Computed values

| Compound | Space group | System | Functional | Remark | Result |
|---|---|---|---|---|---|
| Hf₂TeSe₃ | No. 164 | - | r²SCAN+rVV10 shifted to the HSE06 gap | - | refractive index for 589 nm light polarised normal to the c axis 4.49; index of refraction for c-polarized light (589 nm) 3.23 |
| potassium cyanamide | No. 12 | - | evGW0 from r²SCAN | - | lowest direct quasiparticle bandgap at the evGW₀ level 6.30 eV |
| CdMn₂(P₂O₇)₂ | No. 2 | - | r²SCAN+U | - | electron effective mass at 2° from [111̄] 0.88 m_0 |
| Sc(NH₃)Cl₃ | No. 2 | - | r²SCAN+rVV10 | - | elastic modulus c44 5.6 GPa; elastic modulus c55 8.2 GPa; elastic modulus c66 4.8 GPa; elastic modulus c14 -2.1 GPa; elastic modulus c15 -1.9 GPa; elastic modulus c16 1.0 GPa |
| Sr₃GeO | No. 74 | As at the Ge position (As_Ge), site fraction 1/8 | SCAN+rVV10 | - | computed gap between the highest occupied and lowest unoccupied levels 0.000 eV |
| MgCoPd6 | P4/mmm | - | r²SCAN+SOC | - | Co orbital magnetic moment (spin quantization axis along c) 0.080 μ_B; orbital contribution to the Co magnetic moment with spins oriented along the a axis 0.082 μ_B |
| olivine-type Ca₂GeS₄ | - | - | r²SCAN+rVV10 | - | phonon cutoff frequency 439 1/cm; zone-center wavenumber νLO of the highest longitudinal mode 439 1/cm; ⟨ωph⟩ 215 1/cm; θD (from mean phonon frequency) 413 K; largest phonon band gap 51 1/cm; vibrational energy at 0 K 40.1 meV per atom |
| LaIrSn | P-62m | - | r2SCAN | - | bulk modulus B0 112 GPa |
| TlAg₂AsCl₆ | No. 146 | - | r²SCAN+rVV10 | - | EFG tensor eigenvalue Vzz for Tl 2.05 ×10²¹ V/m²; (Vxx − Vyy)/Vzz at the Tl site 0.00; EFG tensor eigenvalue Vzz for As -1.53 ×10²¹ V/m²; (Vxx − Vyy)/Vzz at the As site 0.00; abs(CQ) for As 11.5 MHz; highest NQR transition frequency for As 5.75 MHz |
| Y₆P₂Se₃S | No. 12 | - | r2SCAN | - | wavelength of the reflectance dip 530 nm; dip reflectance 9 % |
| P63/mmc Ru(0001) on R-3m Sr3P2O8(0001) | - | - | r²SCAN+rVV10 | - | shortest film–substrate distance 2.86 Å; potential step due to the interface dipole 2.81 eV |
| Ir₃Zn₂₂ | No. 12 | - | r2SCAN | - | mean Bader charge on iridium atoms -1.27 e; mean Bader charge on zinc atoms 0.17 e |
| M-fergusonite terbium niobate | - | (010) surface plane, outermost layer 2 O, subsurface Tb | r2SCAN | 4f levels left out | average surface stress (fxx + fyy)/2 (positive in tension) 1.2 N/m |
| CaMg14Ti | Pm | - | r2SCAN | - | N_3d(EF) of Ca in states/(eV·Ca atom) 0.64; N_3d(EF) of Ti in states/(eV·Ti atom) 1.10 |
| MgCo₄NiSi₂ | No. 123 | - | PBEsol | - | density 7.26 g cm⁻³; decomposition energy ΔEd (compound minus competing phases) 114 meV per atom; N(EF) 0.95 per eV per atom |
| Nb3SBr4Cl3 | P3m1 | wavelength: 355, thickness: 2000, diameter: 50, bias: 3, gap: HSE06, bands: semilocal | a photodiode's simulation (drift-diffusion, with HSE06's gap and AMSET on r²SCAN's bands) | - | photodiode 3 dB bandwidth 0.14 GHz; quantum efficiency η at λ = 355 nm 100 %; bandwidth-efficiency product 0.14 GHz; photocurrent density at saturation 4.8 A/cm² |
| Na₇VO₆ | No. 134 | - | r2SCAN | - | computed energy band gap 1.8 eV |
| ZnCrAsO6 | P42nm | - | r²SCAN+U | - | effective density of states for holes at room temperature 2.4e+19 cm^-3; splitting between the top valence band and the next same-spin band 0.41 eV; depth of the opposite-spin valence-band top below the VBM 0.31 eV |
| wurtzite aluminum nitride | - | W at an interstitial site (Wᵢ) | r²SCAN with HSE06 band edges | further charges may be stable | E(+4/+3) - E_VBM 1.19 eV; E_CBM - E(+4/+3) 4.41 eV; E(+3/+2) - E_VBM 2.21 eV; E_CBM - E(+3/+2) 3.39 eV; E(+2/+1) - E_VBM 3.02 eV; E_CBM - E(+2/+1) 2.58 eV |
| NaBaGaSe₃ | No. 62 | - | r²SCAN+rVV10 | - | energy above the hull (EAH) 0.0 meV per atom; E_coh 3.92 eV atom⁻¹; density 4.63 g cm⁻³ |
| Ba6Te3SeS2 | C2/m | N on S's site, in the growth that favours it most | r²SCAN+rVV10 with HSE06 band edges | - | defect formation energy at the valence band maximum (q = +2) 0.87 eV; defect formation energy at the valence band maximum (q = 0) 1.80 eV; defect formation energy at the valence band maximum (q = -1) 3.09 eV |
| ZrOTe | No. 129 | - | HSE06 | - | assured hole DOS mass mdh calculated with the HSE06 hybrid functional 0.51 m_0; in-plane averaged mh* at the HSE06 level 0.319 m_0 |
| BaGeO3 | P212121 | interstitial O | HSE06 | further charges may be stable | E(+2/+1) - E_VBM 0.18 eV; E_CBM - E(+2/+1) 5.31 eV; E(+1/0) - E_VBM 1.28 eV; E_CBM - E(+1/0) 4.21 eV; E(0/−2) - E_VBM 3.20 eV; E_CBM - E(0/−2) 2.29 eV |
| SiO₂/HfO₂ (amorphous, oxide dipole layer with Al/Na = 50/50) | - | - | r2SCAN | a learned potential made the glass | Vth change -0.811 V; added stack thickness Δt 1.76 Å; relative energy per cation (crystalline oxide = 0) -0.556 eV |